Simulation summary

crystal & space group & case & theory & remark & result \\
\hline
LaRu$_2$Si$_2$N & No. 139 & +3% uniaxial strain along [110] & r²SCAN & - & frequency of the lowest Γ-point optical mode (negative values denote imaginary frequencies) 19.98 cm⁻¹ \\
Sc$_2$O$_2$Te & No. 194 & - & r²SCAN & - & spectral reflectance R(λ) at 450 nm 30 %; spectral reflectance R(λ) at 550 nm 29 %; spectral reflectance R(λ) at 633 nm 29 %; spectral reflectance R(λ) at 650 nm 29 % \\
PmTeCl & No. 129 & - & r²SCAN+rVV10 & - & density of states effective mass for electrons 0.42 m_e; effective density of states in the conduction band at room temperature 6.8e+18 per cm³; energy difference between the first and second conduction bands 1.28 eV; hole mass 0.43 m_e; hole DOS mass m$_{dh}$ 1.1 m_e; effective density of states at the valence band edge at room temperature 2.9e+19 per cm³ \\
LiTlPtO4 & Imma & - & r²SCAN & - & formation energy from the elements -1.05 eV/atom \\
BaSnS$_2$ & No. 14 & - & r²SCAN+rVV10 & - & stiffness matrix element C$_{11}$ 79.1 GPa; stiffness matrix element C$_{12}$ 17.4 GPa; stiffness matrix element C$_{13}$ 22.2 GPa; stiffness matrix element C$_{22}$ 52.8 GPa; stiffness matrix element C$_{23}$ 12.5 GPa; stiffness matrix element C$_{33}$ 80.0 GPa \\
Ni3Cu3Te & Amm2 & - & r²SCAN & the magnetic order is undecided & magnetic moment 0.00 μB/atom \\
PbTiO3/Ba0.5Pb0.5TiO3 on Ba0.5Pb0.5TiO3(001) & - & - & a dielectric-dependent hybrid+SOC & - & VBO (PbTiO$_3$ relative to Ba$_{0.5}$Pb$_{0.5}$TiO$_3$) 0.287 eV; calculated bandgap of PbTiO$_3$ 2.42 eV; calculated bandgap of Ba$_{0.5}$Pb$_{0.5}$TiO$_3$ 2.67 eV \\
Ca$_3$AgZn$_2$ & No. 123 & - & r²SCAN & - & imaginary part of the dielectric constant due to interband transitions at 3 eV 5.6; imaginary part of the dielectric constant due to interband transitions at 5 eV 3.6 \\
Am$_2$PN$_4$ & No. 62 & - & r²SCAN & - & Fermi-level DOS projected onto Am 6d orbitals (per eV per Am atom) 0.089; Fermi-level DOS projected onto Am 5f orbitals (per eV per Am atom) 1.38; Fermi-level DOS projected onto P 3p orbitals (per eV per P atom) 0.024; Fermi-level DOS projected onto N 2p orbitals (per eV per N atom) 0.19 \\
Hg3Zn5S5Se3 & P3m1 & - & HSE12 & - & calculated minimum vertical band gap 0.987 eV \\
Pd(IO3)2 & Pbca & interstitial O, in equilibrium with the phases into which the crystal would decompose & r²SCAN+rVV10 with HSE06 band edges & - & midgap formation energy 1.79 eV \\
UPdCu$_4$ & No. 216 & - & r²SCAN & - & cell volume per atom 14.6 A^3/atom \\
In3Ga7Sn2 & P2/m & 119Sn Mössbauer spectrum & r²SCAN & - & isomer shift (IS) at the Sn site relative to CaSnO$_3$ or SnO$_2$ 2.59 mm/s; nuclear quadrupole splitting of Sn 0.31 mm/s; Sn-site V$_{zz}$ -3.70 ×10²¹ V/m²; asymmetry parameter of the electric field gradient at Sn 0.37 \\
C18H32CdN6O8 & C2 & - & HSE & - & calculated direct band gap 6.28 eV; calculated band gap including spin-orbit coupling 6.27 eV \\
LiCu$_2$Zn$_2$Al$_7$(103) surface & No. 123 & - & r²SCAN & - & electron work function 4.08 eV \\
In$_7$Sb$_{24}$AsS$_{48}$ & No. 8 & - & r²SCAN+rVV10 & - & calculated density 4.24 g cm⁻³; decomposition energy (negative if stable) 109 meV atom⁻¹; cohesive energy per atom 3.26 eV/atom \\
Ag3Cu2 & P4/mmm & - & PET-OMat-S (machine-learned potential) & - & elastic constant C$_{44}$ 46.81 GPa; Poisson's ratio ν$_H$ in the Hill approximation 0.390; longitudinal sound velocity v$_l$ (polycrystalline) 3.721 km s⁻¹; polycrystalline transverse sound velocity 1.581 km s⁻¹; Debye temperature from elastic constants 213.8 K \\
Ba2Cu2HfSe5 & C2/m & - & r²SCAN+rVV10 & - & bulk elastic modulus 53 GPa \\
orthorhombic-I ZrO2 & Pbca & Ho on Zr's site & HSE & 4f levels left out & transition level (−1/+1) above E$_v$ 0.94 eV; transition level (−1/+1) below E$_c$ 4.43 eV \\
ScInS3 & Cmc21 & - & r²SCAN & - & refractive index n$_a$ (E ∥ a) 2.563; index of refraction for b-polarized light 2.244; n$_c$ 2.637 \\
K$_2$PdH$_4$ & No. 139 & mobile holes (h⁺) & r²SCAN+SOC & The holes are so heavy that they may hop rather than move in bands, which the calculation assumes & peak thermoelectric power factor per relaxation time at room temperature 12 ×10¹⁰ W/(m K² s); peak thermoelectric power factor per relaxation time at 600 K 11 ×10¹⁰ W/(m K² s); peak thermoelectric power factor per relaxation time at 900 K 9.7 ×10¹⁰ W/(m K² s) \\
hexagonal close-packed Eu & - & - & r²SCAN & - & real part of the dielectric function at 633 nm -1.6; Im(ε) at 633 nm 14 \\
La$_3$AsTe$_3$ & No. 11 & - & r²SCAN+rVV10 & - & modulus of elasticity in shear 19 GPa; Young's modulus of elasticity 48 GPa \\
RbFeF4 & P4/mbm & - & HSE & - & size of the largest magnetic moment inside any iron atomic sphere 4.07 μB; size of the largest magnetic moment inside any fluorine atomic sphere 0.11 μB \\